First-principles data

Q: What does r2SCAN meta-GGA give for ZnNi3La2 (Fmmm)?
A: The volume of the unit cell is 959.0 Å³, the number of formula units Z is 8 and the volume per atom is 19.98 Å³.

Q: What does r2SCAN meta-GGA give for Pd2LaO4 (I4_1/a)?
A: The volume of the unit cell (Z = 4) is 363.2 Å³.